Computed values

Q: What does DFT-r2SCAN give for K2PdF4 (C2/m) (at 300 K)?
A: The median mean free path of heat-carrying phonons is 9.1 nm, the thermal-conductivity-weighted median phonon group velocity is 2.0 km s⁻¹ and the median lifetime of the phonons responsible for heat conduction is 3.9 ps.

Q: What does DFT-r2SCAN give for PuCe$_3$O$_8$ (#166)?
A: The ΔE$_f$ is -3.69 eV per atom.

Task: estimate the DFT-r2SCAN result for Al$_2$NiCo$_2$Ru (#156) (at 5 gigapascals).
Answer: volume change -2.371 %

Task: estimate the DFT-r2SCAN result for the 99Ru Mössbauer parameters of RuGaSbO$_6$ (#102).
Answer: Ru IS vs. Ru metal -0.24 mm/s, quadrupole coupling eQV_zz at the Ru site 1.42 mm/s, Ru-site V$_{zz}$ 18.3 ×10²¹ V/m² and η$_Q$(Ru) 0.14

Q: What does r²SCAN+rVV10 give for BeYCsSe$_3$ (#63)?
A: The Cs 5p electron count per atom (filled states) is 6.0, the occupied Cs 5p band centre relative to the VBM is -7.96 eV, the Y 4d electron count per atom (filled states) is 1.8, the Se 4p electron count per atom (filled states) is 4.7 and the occupied Se 4p band centre relative to the VBM is -1.85 eV.

Q: What does DFT-r2SCAN give for AgNi$_2$Y$_5$ (#140) (remark: elastically unstable)?
A: The elastic stiffness C11 is 67.8 GPa, the elastic stiffness C12 is 70.6 GPa, the elastic stiffness C13 is 49.6 GPa, the elastic stiffness C33 is 75.7 GPa, the elastic stiffness C44 is 17.5 GPa and the elastic stiffness C66 is 9.8 GPa.

Task: estimate the r²SCAN+U shifted to the HSE06 gap result for ThCoF$_6$ (#148).
Answer: long-wavelength refractive index 1.50, ε$_{inf}$ 2.24, index of refraction n for 589 nm light 1.51, Δn(λ → ∞) 0.003, double refraction for 589 nm light 0.003 and Abbe's number 76

Q: What does DFT-PBEsol give for rutile-type ZrO$_2$?
A: The energy per atom referenced to the P3121 structure is -304.4 meV per atom.

Task: estimate the r²SCAN+rVV10 shifted to the HSE06 gap result for PdRb$_4$As$_2$S$_8$ (#2).
Answer: direct absorption edge (α = 1 μm⁻¹) 3.03 eV, theoretical optical absorption onset relative to E$_g$ 0.19 eV, direct absorption edge (α = 10 μm⁻¹) 3.52 eV, α$_{direct}$ at λ = 589 nm 0.00 per μm and photovoltaic efficiency limit of a 0.5 μm film from direct optical transitions 4.0 %

Task: estimate the SCAN+rVV10 result for Ni$_2$AsSe$_2$ (#194).
Answer: N(E) within ~0.2 eV of E$_F$ 0.453 states/eV per atom

Q: What does r²SCAN+rVV10 give for Sn$_2$P$_2$S$_6$ (#7)?
A: The ΔE$_f$ is -0.43 eV per atom.

Task: estimate the rev-vdW-DF2 result for GaIn$_7$Se$_4$S$_4$ (#156) (at 2 gigapascals).
Answer: hole conductivity effective mass (directional harmonic mean) 0.166 m_0

Task: estimate the DFT-r2SCAN result for AlTl$_3$Ca$_2$ (#8).
Answer: frequency of the lowest Γ-point optical mode (negative values denote imaginary frequencies) 30.92 cm⁻¹

Task: estimate the DFT-r2SCAN result for RbZn$_3$C$_4$O$_{12}$ (#155).
Answer: mean atoms-in-molecules (AIM) basin volume for Rb 20.5 Å³, mean atoms-in-molecules (AIM) basin volume for Zn 9.0 Å³, mean atoms-in-molecules (AIM) basin volume for C 3.1 Å³ and mean atoms-in-molecules (AIM) basin volume for O 13.4 Å³

Q: What does DFT-r2SCAN give for the 119Sn Mössbauer parameters of SnCaO$_3$ (#14)?
A: The Sn isomer shift δ (vs. CaSnO$_3$ or SnO$_2$) is 0.21 mm/s, the quadrupole splitting (QS) at the Sn site is 1.10 mm/s, the Sn-site V$_{zz}$ is -12.7 ×10²¹ V/m² and the η$_Q$(Sn) is 0.49.

Task: estimate the DFT-r2SCAN result for TbHoO$_2$CN$_2$ (#156).
Answer: electron effective mass m* 0.74 m_0

Task: estimate the r²SCAN+rVV10 result for SnSr$_7$P$_6$ (#72).
Answer: c-axis hole effective mass 1.8 m_0, m$_h$* (∥ a) 1.9 m_0 and hole effective mass along b 6.3 m_0

Task: estimate the MEAM (force field) result for TiN (+2.4% shear, axes [001] and [110]).
Answer: strain energy per atom 2.862 meV per atom and σ$_{shear}$ 4.005 GPa

Task: estimate the HSE06+SOC result for In0.3125Al0.1875Ga0.5Sb/In0.8125Ga0.1875Sb on In0.3125Ga0.6875Sb(001).
Answer: conduction-band offset (In$_{0.8125}$Ga$_{0.1875}$Sb minus In$_{0.3125}$Al$_{0.1875}$Ga$_{0.5}$Sb) -0.260 eV, valence-band offset (In$_{0.3125}$Al$_{0.1875}$Ga$_{0.5}$Sb minus In$_{0.8125}$Ga$_{0.1875}$Sb) -0.220 eV, theoretical bandgap of In$_{0.3125}$Al$_{0.1875}$Ga$_{0.5}$Sb 0.614 eV and theoretical bandgap of In$_{0.8125}$Ga$_{0.1875}$Sb 0.135 eV

Q: What does PBEsol+DMFT give for Si substituting for Al in Fe2ZnAl (P4/mmm) (1 in 8)?
A: The max. long-lived d moment (PM state) is 1.646 Bohr magnetons and the largest unscreened (instantaneous) d-shell local moment is 2.179 Bohr magnetons.

Task: estimate the r²SCAN+rVV10 result for C10H10FeN4O10 (P-1).
Answer: electron mass 9° off the [110] direction 5.9 m_0, m$_e$* at 15° from the ab-plane normal 9.2 m_0 and electron mass 17° off the [1−10] direction 11 m_0

Q: What does r²SCAN+rVV10 give for I4/mcm Zr2Ni(110) on Fd-3m YRh2(111)?
A: The interface separation energy is 4.62 J m-2, the shortest interatomic distance across the interface is 2.51 Å and the Φ(Zr$_2$Ni) − Φ(YRh$_2$) is 0.23 eV.

Task: estimate the r²SCAN+rVV10 result for CeLa$_2$Tl$_3$S$_6$ (#12).
Answer: energy above the hull (EAH) 6 meV per atom, atomisation energy per atom 4.91 eV per atom, crystal density 5.92 g/cm3 and formation enthalpy with spin-orbit coupling -1.677 eV per atom

Q: What does DFT-r2SCAN give for La6Mg23Bi (Fm-3m)?
A: The Bi 6p electron count per atom (filled states) is 3.6 and the centroid of the occupied Bi 6p PDOS (E$_F$ = 0) is -2.18 eV.

Task: estimate the BEEF-vdW result for Ga$_5$Mn$_2$(100) (#127) (t$_{film}$ = 4.3 Å).
Answer: theoretical VBM–CBM gap 0.00 eV

Task: estimate the DFT-r2SCAN result for RhBa$_2$N$_2$ (#139).
Answer: magnetic moment at the Rh site 0.39 Bohr magnetons and magnetic moment at the N site 0.11 Bohr magnetons

Q: What does HSE06+SOC give for FeSi-type OsSi (P213)?
A: The n$_i$ at 600 K is 2.2e+17 cm⁻³ and the n$_i$ at 900 K is 5e+18 cm⁻³.

Task: estimate the r²SCAN+U result for VYSbO$_6$ (#9).
Answer: mean atoms-in-molecules (AIM) basin volume for Y 12.9 Å³, mean atoms-in-molecules (AIM) basin volume for V 6.8 Å³, mean atoms-in-molecules (AIM) basin volume for Sb 8.8 Å³ and mean atoms-in-molecules (AIM) basin volume for O 13.8 Å³

Q: What does DFT-r2SCAN give for InAu$_3$ (#59)?
A: The interband ε$_2$ averaged over 800–2500 nm is 16.

Task: estimate the r²SCAN with HSE06 band edges result for Al on Hf's site in perovskite SrHfS3 (Pnma) (remark: further charges may be stable).
Answer: (3+/−) CTL above the VBM 0.70 eV and (3+/−) CTL below the CBM 1.63 eV

Q: What does DFT-PBEsol give for TaAu4 (I4/mmm)?
A: The bulk modulus B$_0$ is 187 GPa.

Task: estimate the DFT-PBEsol result for Al$_3$P$_2$As (#156) (at 1 gigapascals).
Answer: frequency of the lowest Γ-point optical mode (negative values denote imaginary frequencies) 73.71 cm⁻¹, lattice thermal conductivity (κ$_{xx}$ + κ$_{yy}$ + κ$_{zz}$)/3 at 300 K 46.35 W/mK, phonon thermal conductivity κ$_{ph}$ in the plane normal to c at 300 K 52.13 W/mK, c-axis lattice thermal conductivity at 300 K 34.79 W/mK and isotopically pure lattice thermal conductivity κ$_{pure}$ at 300 K, averaged over x, y and z 46.35 W/mK